r2SCAN with spin–orbit coupling predicts that electrons in PrBi [Fm-3m] (remark: The undoped crystal's own electrons and holes change the coefficient by 10 μV/K or more up to 10²¹ per cm³ at 300 K, up to 10²¹ at 600 K and up to 10²¹ at 900 K, and the second set's often at heavier doping and lower temperature too. Those values hang on the overlap, and on giving electrons and holes the same relaxation time. r2SCAN can close a real gap. In the DFT code and without spin-orbit coupling, HSE06 gives these bands no gap) has a peak τ-scaled power factor σS²/τ at 300 K of 2.2 ×10¹⁰ W/(m K² s), a peak τ-scaled power factor σS²/τ at 600 K of 8.5 ×10¹⁰ W/(m K² s) and a peak τ-scaled power factor σS²/τ at 900 K of 18 ×10¹⁰ W/(m K² s).

r2SCAN with spin–orbit coupling gives positive charge carriers (holes) in monoclinic PtSe4 [No. 14] (remark: The undoped crystal's own electrons and holes change the coefficient by 10 μV/K or more up to 10²¹ per cm³ at 300 K, up to 10²¹ at 600 K and up to 10²¹ at 900 K, and the second set's often at heavier doping and lower temperature too. Those values, of which some even have their sign reversed, hang on the overlap, and on giving electrons and holes the same relaxation time. r2SCAN can close a real gap. HSE06 gives these bands no gap) a peak τ-scaled power factor σS²/τ at 300 K of 0.65 ×10¹⁰ W/(m K² s), a peak τ-scaled power factor σS²/τ at 600 K of 1.7 ×10¹⁰ W/(m K² s) and a peak τ-scaled power factor σS²/τ at 900 K of 1.9 ×10¹⁰ W/(m K² s).

r2SCAN with spin–orbit coupling predicts that electron transport in orthorhombic As2O5 has a peak τ-scaled power factor σS²/τ at 600 K of 7.3 ×10¹⁰ W/(m K² s) and a peak τ-scaled power factor σS²/τ at 900 K of 13 ×10¹⁰ W/(m K² s).

r2SCAN with spin–orbit coupling predicts that electron transport in tetragonal BaSr3Ti4O12 [No. 107] has a peak τ-scaled power factor σS²/τ at 300 K of 10 ×10¹⁰ W/(m K² s), a peak τ-scaled power factor σS²/τ at 600 K of 38 ×10¹⁰ W/(m K² s) and a peak τ-scaled power factor σS²/τ at 900 K of 71 ×10¹⁰ W/(m K² s).

r2SCAN with spin–orbit coupling predicts that electron transport in rhombohedral Ca3Lu4O9 [No. 146] has a peak τ-scaled power factor σS²/τ at 300 K of 2.7 ×10¹⁰ W/(m K² s), a peak τ-scaled power factor σS²/τ at 600 K of 7.3 ×10¹⁰ W/(m K² s) and a peak τ-scaled power factor σS²/τ at 900 K of 13 ×10¹⁰ W/(m K² s).

r2SCAN with spin–orbit coupling gives positive charge carriers (holes) in orthorhombic Ca3In2P4 [No. 58] a peak thermoelectric power factor per relaxation time at 300 K for a thermopower magnitude of 100 μV/K or more of 2.9 ×10¹⁰ W/(m K² s) and a peak thermoelectric power factor per relaxation time at 600 K for a thermopower magnitude of 100 μV/K or more of 14 ×10¹⁰ W/(m K² s).

r2SCAN with spin–orbit coupling gives electrons in Ba3Ag2S4 [C2/m] a peak thermoelectric power factor per relaxation time at 300 K for a thermopower magnitude of 100 μV/K or more of 6.9 ×10¹⁰ W/(m K² s).

HSE06 with spin–orbit coupling predicts that positive charge carriers (holes) in monoclinic Cu2ZrTeS2 [No. 12] has a peak τ-scaled power factor σS²/τ at 300 K of 6.5 ×10¹⁰ W/(m K² s), a peak τ-scaled power factor σS²/τ at 600 K of 13 ×10¹⁰ W/(m K² s) and a peak τ-scaled power factor σS²/τ at 900 K of 18 ×10¹⁰ W/(m K² s).

r2SCAN with spin–orbit coupling gives electron transport in triclinic ordered InTe0.5S2.5 [No. 1] a peak τ-scaled power factor σS²/τ at 300 K of 10 ×10¹⁰ W/(m K² s), a peak τ-scaled power factor σS²/τ at 600 K of 21 ×10¹⁰ W/(m K² s) and a peak τ-scaled power factor σS²/τ at 900 K of 28 ×10¹⁰ W/(m K² s).

HSE06 with spin–orbit coupling predicts that positive charge carriers (holes) in tetragonal Ba2AuInO4 [No. 123] has a peak τ-scaled power factor σS²/τ at 600 K of 13 ×10¹⁰ W/(m K² s) and a peak τ-scaled power factor σS²/τ at 900 K of 24 ×10¹⁰ W/(m K² s).

r2SCAN with spin–orbit coupling gives electron transport in trigonal BaBi2O6 [No. 162] a peak τ-scaled power factor σS²/τ at 300 K of 2.8 ×10¹⁰ W/(m K² s), a peak τ-scaled power factor σS²/τ at 600 K of 7.6 ×10¹⁰ W/(m K² s) and a peak τ-scaled power factor σS²/τ at 900 K of 13 ×10¹⁰ W/(m K² s).

r2SCAN with spin–orbit coupling gives electron transport in hexagonal IrAl3 [No. 194] (remark: The undoped crystal's own electrons and holes change the coefficient by 10 μV/K or more up to 10²¹ per cm³ at 300 K, up to 10²¹ at 600 K and up to 10²¹ at 900 K, and the second set's often at heavier doping and lower temperature too. Those values hang on the overlap, and on giving electrons and holes the same relaxation time. HSE06 gives these bands no gap) a peak τ-scaled power factor σS²/τ at 300 K of 0.40 ×10¹⁰ W/(m K² s), a peak τ-scaled power factor σS²/τ at 600 K of 1.0 ×10¹⁰ W/(m K² s) and a peak τ-scaled power factor σS²/τ at 900 K of 1.2 ×10¹⁰ W/(m K² s).

r2SCAN with spin–orbit coupling predicts that electron transport in orthorhombic BaCaZnP2 [No. 36] (remark: The undoped crystal's own electrons and holes change the coefficient by 10 μV/K or more up to 10¹⁸ per cm³ at 900 K, and the second set's often at heavier doping and lower temperature too. Those values hang on the gap, and on giving electrons and holes the same relaxation time. r2SCAN usually makes a gap too narrow. HSE06 gives these bands a gap of 1.18 eV) has a peak thermoelectric power factor per relaxation time at 600 K for a thermopower magnitude of 100 μV/K or more of 11 ×10¹⁰ W/(m K² s) and a peak thermoelectric power factor per relaxation time at 900 K for a thermopower magnitude of 100 μV/K or more of 21 ×10¹⁰ W/(m K² s).

HSE06 with spin–orbit coupling predicts that electron transport in rhombohedral GeSb2Se4 [No. 160] has a peak τ-scaled power factor σS²/τ at 300 K of 11 ×10¹⁰ W/(m K² s), a peak τ-scaled power factor σS²/τ at 600 K of 32 ×10¹⁰ W/(m K² s) and a peak τ-scaled power factor σS²/τ at 900 K of 54 ×10¹⁰ W/(m K² s).

HSE06 with spin–orbit coupling predicts that electron transport in monoclinic ZnAl2Se2S2 [No. 5] has a peak τ-scaled power factor σS²/τ at 300 K of 7.4 ×10¹⁰ W/(m K² s), a peak τ-scaled power factor σS²/τ at 600 K of 27 ×10¹⁰ W/(m K² s) and a peak τ-scaled power factor σS²/τ at 900 K of 53 ×10¹⁰ W/(m K² s).

r2SCAN with spin–orbit coupling predicts that positive charge carriers (holes) in orthorhombic-I ZrO2 [No. 61] has a peak τ-scaled power factor σS²/τ at 300 K of 15 ×10¹⁰ W/(m K² s), a peak τ-scaled power factor σS²/τ at 600 K of 34 ×10¹⁰ W/(m K² s) and a peak τ-scaled power factor σS²/τ at 900 K of 43 ×10¹⁰ W/(m K² s).

r2SCAN with spin–orbit coupling gives positive charge carriers (holes) in triclinic LiBeBO3 [No. 2] (remark: The holes are so heavy that they may hop rather than move in bands, which the calculation assumes) a peak τ-scaled power factor σS²/τ at 300 K of 19 ×10¹⁰ W/(m K² s), a peak τ-scaled power factor σS²/τ at 600 K of 22 ×10¹⁰ W/(m K² s) and a peak τ-scaled power factor σS²/τ at 900 K of 21 ×10¹⁰ W/(m K² s).

HSE06 with spin–orbit coupling predicts that holes in CuCdAlTe3 [Cm] has a peak τ-scaled power factor σS²/τ at 300 K of 6.1 ×10¹⁰ W/(m K² s), a peak τ-scaled power factor σS²/τ at 600 K of 19 ×10¹⁰ W/(m K² s) and a peak τ-scaled power factor σS²/τ at 900 K of 32 ×10¹⁰ W/(m K² s).

HSE06 with spin–orbit coupling gives positive charge carriers (holes) in orthorhombic CsTaB2O6 [No. 31] a peak τ-scaled power factor σS²/τ at 300 K of 23 ×10¹⁰ W/(m K² s), a peak τ-scaled power factor σS²/τ at 600 K of 42 ×10¹⁰ W/(m K² s) and a peak τ-scaled power factor σS²/τ at 900 K of 51 ×10¹⁰ W/(m K² s).

r2SCAN with spin–orbit coupling gives positive charge carriers (holes) in orthorhombic Rb2LiPO4 [No. 36] (remark: The holes are so heavy that they may hop rather than move in bands, which the calculation assumes) a peak τ-scaled power factor σS²/τ at 300 K of 12 ×10¹⁰ W/(m K² s), a peak τ-scaled power factor σS²/τ at 600 K of 15 ×10¹⁰ W/(m K² s) and a peak τ-scaled power factor σS²/τ at 900 K of 14 ×10¹⁰ W/(m K² s).

r2SCAN with spin–orbit coupling predicts that positive charge carriers (holes) in tetragonal BaSrMg2F8 [No. 82] (remark: The holes are so heavy that they may hop rather than move in bands, which the calculation assumes) has a peak τ-scaled power factor σS²/τ at 300 K of 9.5 ×10¹⁰ W/(m K² s), a peak τ-scaled power factor σS²/τ at 600 K of 9.5 ×10¹⁰ W/(m K² s) and a peak τ-scaled power factor σS²/τ at 900 K of 8.8 ×10¹⁰ W/(m K² s).

r2SCAN with spin–orbit coupling predicts that positive charge carriers (holes) in monoclinic Y(CN2)F [No. 11] has a peak τ-scaled power factor σS²/τ at 300 K of 11 ×10¹⁰ W/(m K² s), a peak τ-scaled power factor σS²/τ at 600 K of 33 ×10¹⁰ W/(m K² s) and a peak τ-scaled power factor σS²/τ at 900 K of 51 ×10¹⁰ W/(m K² s).

HSE06 with spin–orbit coupling predicts that positive charge carriers (holes) in trigonal Sr4V2O9 [No. 165] (remark: The holes are so heavy that they may hop rather than move in bands, which the calculation assumes) has a peak τ-scaled power factor σS²/τ at 300 K of 6.7 ×10¹⁰ W/(m K² s), a peak τ-scaled power factor σS²/τ at 600 K of 7.0 ×10¹⁰ W/(m K² s) and a peak τ-scaled power factor σS²/τ at 900 K of 6.8 ×10¹⁰ W/(m K² s).

r2SCAN with spin–orbit coupling predicts that electron transport in rhombohedral Zn3Al2Se6 [No. 146] has a peak thermoelectric power factor per relaxation time at 600 K for a thermopower magnitude of 100 μV/K or more of 4.6 ×10¹⁰ W/(m K² s) and a peak thermoelectric power factor per relaxation time at 900 K for a thermopower magnitude of 100 μV/K or more of 9.8 ×10¹⁰ W/(m K² s).